First-principles data

According to DFT (r2SCAN), YRhAu2 (space group P4/mmm) has a states at the Fermi level per eV per atom of its element (Y 4d) of 0.090, a states at the Fermi level per eV per atom of its element (Rh 4d) of 0.068 and a states at the Fermi level per eV per atom of its element (Au 5d) of 0.046.
At the DFT (r2SCAN) level, LuTc4Ge2 (space group Cmmm) shows a states at the Fermi level per eV per atom of its element (Lu 5d) of 0.43, a states at the Fermi level per eV per atom of its element (Lu 4f) of 0.003, a states at the Fermi level per eV per atom of its element (Tc 4d) of 0.90, a states at the Fermi level per eV per atom of its element (Ge 4s) of 0.025 and a states at the Fermi level per eV per atom of its element (Ge 4p) of 0.32.
According to DFT (r2SCAN), CrZnAl2 (space group P4/mmm) has a states at the Fermi level per eV per atom of its element (Cr 3d) of 0.63, a states at the Fermi level per eV per atom of its element (Zn 3d) of 0.014 and a states at the Fermi level per eV per atom of its element (Al 3p) of 0.23.
At the DFT (r2SCAN) level, IrMg2Ni (space group No. 225) shows a states at the Fermi level per eV per atom of its element (Ni 3d) of 0.58 and a states at the Fermi level per eV per atom of its element (Ir 5d) of 0.50.
According to DFT (r2SCAN), Sc5MgIn6 (space group Immm) has a states at the Fermi level per eV per atom of its element (Sc 3d) of 0.81, a states at the Fermi level per eV per atom of its element (In 5s) of 0.028 and a states at the Fermi level per eV per atom of its element (In 5p) of 0.21.
According to DFT (r2SCAN), AgCu4Y5 (space group No. 123) has a states at the Fermi level per eV per atom of its element (Y 4d) of 0.72, a states at the Fermi level per eV per atom of its element (Cu 3d) of 0.093 and a states at the Fermi level per eV per atom of its element (Ag 4d) of 0.050.
At the DFT (r2SCAN) level, AsCrMn2N (space group No. 121) shows a states at the Fermi level per eV per atom of its element (Cr 3d) of 0.38, a states at the Fermi level per eV per atom of its element (Mn 3d) of 0.34, a states at the Fermi level per eV per atom of its element (As 4s) of 0.019, a states at the Fermi level per eV per atom of its element (As 4p) of 0.27 and a states at the Fermi level per eV per atom of its element (N 2p) of 0.071.
According to DFT (r2SCAN), BaN2 (space group No. 139) has a states at the Fermi level per eV per atom of its element (Ba 5d) of 0.022 and a states at the Fermi level per eV per atom of its element (N 2p) of 0.11.
According to DFT (r2SCAN), Ga3Sr6Zn (space group No. 11) has a states at the Fermi level per eV per atom of its element (Sr 4d) of 0.79, a states at the Fermi level per eV per atom of its element (Zn 3d) of 0.003, a states at the Fermi level per eV per atom of its element (Ga 4s) of 0.032 and a states at the Fermi level per eV per atom of its element (Ga 4p) of 0.85.
According to r2SCAN+rVV10, Ag2GeTe4 (space group No. 121) has a states at the Fermi level per eV per atom of its element (Ag 4d) of 0.28, a states at the Fermi level per eV per atom of its element (Ge 4s) of 0.021, a states at the Fermi level per eV per atom of its element (Ge 4p) of 0.060, a states at the Fermi level per eV per atom of its element (Te 5s) of 0.007 and a states at the Fermi level per eV per atom of its element (Te 5p) of 1.14.
According to DFT (r2SCAN), BNb4Te5 (space group No. 12) has a states at the Fermi level per eV per atom of its element (Nb 4d) of 0.47, a states at the Fermi level per eV per atom of its element (B 2p) of 0.030, a states at the Fermi level per eV per atom of its element (Te 5s) of 0.007 and a states at the Fermi level per eV per atom of its element (Te 5p) of 0.16.
At the r2SCAN+rVV10 level, CaLa4Te5 (space group No. 139) shows a states at the Fermi level per eV per atom of its element (Ca 3d) of 0.22, a states at the Fermi level per eV per atom of its element (La 5d) of 1.03, a states at the Fermi level per eV per atom of its element (La 4f) of 0.23, a states at the Fermi level per eV per atom of its element (Te 5s) of 0.003 and a states at the Fermi level per eV per atom of its element (Te 5p) of 0.070.
According to DFT (r2SCAN), Ca2Ge2Si (space group No. 12) has a states at the Fermi level per eV per atom of its element (Ca 3d) of 0.15, a states at the Fermi level per eV per atom of its element (Ge 4s) of 0.026, a states at the Fermi level per eV per atom of its element (Ge 4p) of 0.21 and a states at the Fermi level per eV per atom of its element (Si 3p) of 0.19.
According to r2SCAN+rVV10, Am4Br4O3 (space group No. 25) has a states at the Fermi level per eV per atom of its element (Am 6d) of 0.087, a states at the Fermi level per eV per atom of its element (Am 5f) of 1.49, a states at the Fermi level per eV per atom of its element (O 2p) of 0.12 and a states at the Fermi level per eV per atom of its element (Br 4p) of 0.053.
According to DFT (r2SCAN), Ge2Y3Zn9 (space group No. 71) has a states at the Fermi level per eV per atom of its element (Y 4d) of 0.73, a states at the Fermi level per eV per atom of its element (Zn 3d) of 0.009, a states at the Fermi level per eV per atom of its element (Ge 4s) of 0.024 and a states at the Fermi level per eV per atom of its element (Ge 4p) of 0.17.
According to r2SCAN+rVV10, Ba2BiS5Sn (space group No. 36) has a states at the Fermi level per eV per atom of its element (Ba 5d) of 0.055, a states at the Fermi level per eV per atom of its element (Bi 6s) of 0.002, a states at the Fermi level per eV per atom of its element (Bi 6p) of 0.56, a states at the Fermi level per eV per atom of its element (Sn 5s) of 0.15, a states at the Fermi level per eV per atom of its element (Sn 5p) of 0.074 and a states at the Fermi level per eV per atom of its element (S 3p) of 0.082.
According to DFT (r2SCAN), Co2FePt8 (space group No. 12) has a states at the Fermi level per eV per atom of its element (Fe 3d) of 0.62, a states at the Fermi level per eV per atom of its element (Co 3d) of 1.00 and a states at the Fermi level per eV per atom of its element (Pt 5d) of 0.64.
At the DFT (r2SCAN) level, SrRu2GeN (space group Cmcm) shows a states at the Fermi level per eV per atom of its element (Sr 4d) of 0.30, a states at the Fermi level per eV per atom of its element (Ru 4d) of 0.88, a states at the Fermi level per eV per atom of its element (Ge 4s) of 0.037, a states at the Fermi level per eV per atom of its element (Ge 4p) of 0.21 and a states at the Fermi level per eV per atom of its element (N 2p) of 0.23.
At the DFT (r2SCAN) level, FeMnZr2 (space group No. 225) shows a states at the Fermi level per eV per atom of its element (Zr 4d) of 0.87, a states at the Fermi level per eV per atom of its element (Mn 3d) of 1.06 and a states at the Fermi level per eV per atom of its element (Fe 3d) of 0.65.
According to r2SCAN+rVV10, BaBiPt2Sn (space group No. 11) has a states at the Fermi level per eV per atom of its element (Ba 5d) of 0.46, a states at the Fermi level per eV per atom of its element (Pt 5d) of 0.29, a states at the Fermi level per eV per atom of its element (Sn 5s) of 0.036, a states at the Fermi level per eV per atom of its element (Sn 5p) of 0.38, a states at the Fermi level per eV per atom of its element (Bi 6s) of 0.032 and a states at the Fermi level per eV per atom of its element (Bi 6p) of 0.53.
According to DFT (r2SCAN), Mg15Zn (space group P-6m2) has a states at the Fermi level per eV per atom of its element (Zn 3d) of 0.004.
At the DFT (r2SCAN) level, LaZrIn2 (space group Pmmm) shows a states at the Fermi level per eV per atom of its element (La 5d) of 0.61, a states at the Fermi level per eV per atom of its element (La 4f) of 0.12, a states at the Fermi level per eV per atom of its element (Zr 4d) of 0.87, a states at the Fermi level per eV per atom of its element (In 5s) of 0.042 and a states at the Fermi level per eV per atom of its element (In 5p) of 0.27.
According to DFT (r2SCAN), Ga3Ta3V2 (space group No. 193) has a states at the Fermi level per eV per atom of its element (Ta 5d) of 0.62, a states at the Fermi level per eV per atom of its element (V 3d) of 0.60, a states at the Fermi level per eV per atom of its element (Ga 4s) of 0.036 and a states at the Fermi level per eV per atom of its element (Ga 4p) of 0.084.
At the DFT (r2SCAN) level, La2S3Y (space group No. 139) shows a states at the Fermi level per eV per atom of its element (La 5d) of 0.77, a states at the Fermi level per eV per atom of its element (La 4f) of 0.21, a states at the Fermi level per eV per atom of its element (Y 4d) of 0.85 and a states at the Fermi level per eV per atom of its element (S 3p) of 0.067.
At the DFT (r2SCAN) level, FeMo6N2Ni3 (space group No. 4) shows a states at the Fermi level per eV per atom of its element (Mo 4d) of 0.57, a states at the Fermi level per eV per atom of its element (Fe 3d) of 0.90, a states at the Fermi level per eV per atom of its element (Ni 3d) of 0.67 and a states at the Fermi level per eV per atom of its element (N 2p) of 0.11.
At the DFT (r2SCAN) level, Au2Cu6Ge (space group No. 10) shows a states at the Fermi level per eV per atom of its element (Cu 3d) of 0.11, a states at the Fermi level per eV per atom of its element (Au 5d) of 0.079, a states at the Fermi level per eV per atom of its element (Ge 4s) of 0.073 and a states at the Fermi level per eV per atom of its element (Ge 4p) of 0.50.
According to r2SCAN+U, Bi2NiO8Te (space group No. 65) has a states at the Fermi level per eV per atom of its element (Bi 6s) of 0.32, a states at the Fermi level per eV per atom of its element (Bi 6p) of 0.014, a states at the Fermi level per eV per atom of its element (Ni 3d) of 0.064, a states at the Fermi level per eV per atom of its element (Te 5s) of 0.013, a states at the Fermi level per eV per atom of its element (Te 5p) of 0.036 and a states at the Fermi level per eV per atom of its element (O 2p) of 0.19.
At the DFT (r2SCAN) level, TiW2 (space group P-3m1) shows a states at the Fermi level per eV per atom of its element (Ti 3d) of 1.05 and a states at the Fermi level per eV per atom of its element (W 5d) of 0.43.
According to DFT (r2SCAN), PdTi8Zn3 (space group No. 123) has a states at the Fermi level per eV per atom of its element (Ti 3d) of 0.87, a states at the Fermi level per eV per atom of its element (Pd 4d) of 0.20 and a states at the Fermi level per eV per atom of its element (Zn 3d) of 0.017.
According to DFT (r2SCAN), CaCu2Sb2 (space group No. 139) has a states at the Fermi level per eV per atom of its element (Ca 3d) of 0.35, a states at the Fermi level per eV per atom of its element (Cu 3d) of 0.11, a states at the Fermi level per eV per atom of its element (Sb 5s) of 0.069 and a states at the Fermi level per eV per atom of its element (Sb 5p) of 0.56.
At the DFT (r2SCAN) level, Mg5NiZn4 (space group P4/mmm) shows a states at the Fermi level per eV per atom of its element (Ni 3d) of 0.56 and a states at the Fermi level per eV per atom of its element (Zn 3d) of 0.004.
According to r2SCAN+rVV10, BaLa3Te4 (space group No. 65) has a states at the Fermi level per eV per atom of its element (Ba 5d) of 0.48, a states at the Fermi level per eV per atom of its element (La 5d) of 0.98, a states at the Fermi level per eV per atom of its element (La 4f) of 0.22, a states at the Fermi level per eV per atom of its element (Te 5s) of 0.003 and a states at the Fermi level per eV per atom of its element (Te 5p) of 0.065.